Within r2SCAN meta-GGA, Sc3Ni2Cu2 in C2/m is found to have a single-crystal elastic constant C44 of 65.3 GPa, a single-crystal elastic constant C55 of 16.9 GPa, a single-crystal elastic constant C66 of 35.8 GPa, a single-crystal elastic constant C15 of -5.2 GPa, a single-crystal elastic constant C25 of 4.3 GPa and a single-crystal elastic constant C35 of -1.4 GPa.

La2Pt4Si3Sb in P-4m2 was studied in r2SCAN meta-GGA, where its electric field gradient (EFG) Vzz at lanthanum nuclei equals 6.17 ×10²¹ V/m², its EFG asymmetry parameter η at the La site equals 0.37, its modulus of the lanthanum nuclear quadrupole coupling e²Qq/h equals 30.7 MHz, its highest La NQR frequency equals 6.49 MHz, its electric field gradient (EFG) Vzz at antimony nuclei equals -16.6 ×10²¹ V/m² and its EFG asymmetry parameter η at the Sb site equals 0.00.

BaSr8 in C2/m was studied in r2SCAN meta-GGA, where its E_coh equals 1.80 eV atom⁻¹ and its density equals 2.73 g/cc.

A substitutional Ti impurity at the In site (Ti_In) in In40O60 glass (mean over sites, Fermi level at the valence band's top, against ω-Ti and tetragonal In) was studied in r2SCAN meta-GGA (remark: the same calculation in HSE06 failed its lab check; a learned potential made the glass), where its formation energy of the +1 charge state equals -5.84 eV.

C15H10N4O2 in P-1 was studied in r2SCAN+rVV10, where its number of 2p electrons per carbon atom in filled states equals 2.6, its centre of gravity of the occupied C 2p states with respect to the top of the valence band equals -5.09 eV, its number of 1s electrons per hydrogen atom in filled states equals 0.7, its centre of gravity of the occupied H 1s states with respect to the top of the valence band equals -6.07 eV, its number of 2p electrons per oxygen atom in filled states equals 4.5 and its centre of gravity of the occupied O 2p states with respect to the top of the valence band equals -4.41 eV.

Na3AgU2Te6 in C2/m was studied in HSE06 hybrid DFT, where its computed energy band gap equals 1.44 eV.

VWMo2Si8 in P4/mmm was studied in HISS, where its atomic volume equals 12.9 Å³ per atom.

Within r2SCAN meta-GGA, Ba6AgAu in R-3 is found to have a single-crystal elastic constant C15 of 0.5 GPa.

SrAl2Si2 in P-3m1 was studied in r2SCAN meta-GGA, where its opaque-surface solar absorptance α_sol equals 58 %, its visible light transmittance of a 10 nm film equals 30 %, its hyperbolic window width equals 0.00 eV and its mean imaginary dielectric constant ε₂ due to interband transitions at wavelengths of 800 to 2500 nm equals 2.3.

Within r2SCAN meta-GGA, Cu2GaAlSe2S2 in C2 is found to have a single-crystal elastic constant C46 of -0.9 GPa.

Within r2SCAN meta-GGA, Li13Ni6Ge5O21F3 in Cm is found to have an atomic volume of 8.6 Å³ per atom.

NbPtS2Se2 in P-3m1 was studied in HSE06+D3(BJ), where its softest optical mode frequency at q = 0 (negative if unstable) equals 40.03 cm⁻¹.

CuGeAsSe in R3m was studied in r2SCAN meta-GGA (remark: metallic, and in good metals electrons carry most of the heat), where its K/G equals 2.22, its longitudinal wave velocity equals 4.51 km s⁻¹, its sound velocity vT (shear mode) equals 2.39 km s⁻¹, its Debye-averaged speed of sound equals 2.67 km s⁻¹, its Debye temperature (ΘD) equals 285 K and its theoretical minimum κL equals 0.66 W m⁻¹ K⁻¹.

Ge4As3PSe4 in P1 was studied in r2SCAN meta-GGA (remark: doubtful: it includes the strain energy of another functional's geometry), where its formation energy equals -0.14 eV atom⁻¹.

hcp aluminium in P63/mmc (-1.6% uniaxial strain parallel to [0001]) was studied in EAM (force field) (remark: without LO-TO splitting), where its top zone-centre optical mode equals 301 cm⁻¹.

Within r2SCAN meta-GGA, SrMg2Si2O7 in Cmcm is found to have a magnetic moment of 0.00 Bohr magnetons per atom.

Within r2SCAN+rVV10, C18H22N4O6 in P-1 is found to have a ΔE_hull of 150 meV per atom, an E_coh of 4.87 eV atom⁻¹ and a density of 1.51 g/cc.

Within r2SCAN meta-GGA, Nb2Mo4Zn3C3 in C2/c is found to have an electric field gradient (EFG) Vzz at niobium nuclei of 6.81 ×10²¹ V/m², an EFG asymmetry parameter η at the Nb site of 0.17, a modulus of the niobium nuclear quadrupole coupling e²Qq/h of 52.7 MHz and a highest Nb NQR frequency of 8.76 MHz.

YFe4Ge2 in P42/mnm was studied in r2SCAN meta-GGA, where its root mean square atomic displacement (Y, ∥ c, 298 K) equals 0.079 Å, its u_rms of Y perpendicular to c at 298 K equals 0.081 Å, its root mean square atomic displacement (Fe, ∥ c, 298 K) equals 0.103 Å, its u_rms of Fe perpendicular to c at 298 K equals 0.082 Å, its root mean square atomic displacement (Ge, ∥ c, 298 K) equals 0.084 Å and its u_rms of Ge perpendicular to c at 298 K equals 0.085 Å.

MoCuAl2 in P4/mmm (-2.4% biaxial strain parallel to (100)) was studied in DFT-LDA, where its D(E) averaged from about 0.2 eV below to about 0.2 eV above EF equals 0.595 states/eV per atom, its ⟨vF⟩ equals 3.636 10⁵ m/s, its strain energy equals 12.00 meV per atom and its direction-averaged in-plane stress σip (positive for tension) equals -6.357 GPa.

Ca2NiGa7 in P-4m2 was studied in r2SCAN meta-GGA, where its unscreened Drude plasma frequency ħω_p equals 4.82 eV, its minimum unscreened plasma energy over polarizations equals 3.25 eV, its lowest plasmon excitation energy equals 13.77 eV, its opaque-surface solar absorptance α_sol equals 40 %, its visible light transmittance of a 10 nm film equals 16 % and its hyperbolic window width equals 0.00 eV.

the Ge (111)–Ta3Au interface was studied in r2SCAN with HSE06 band edges (remark: this method failed its lab check), where its barrier height ΦBn equals 0.57 eV and its barrier height ΦBp equals 0.08 eV.

Bi24O33(AsO4)2 in P222 was studied in HSE06 hybrid DFT, where its computed energy band gap equals 2.77 eV.

Within r2SCAN shifted to the HSE06 gap, KCrHfS4 in Pm is found to have a refractive index at 589 nm normal to the ab plane of 2.36, a RI at 589 nm (along a) of 2.89 and an index of refraction along b at a wavelength of 589 nm of 2.98.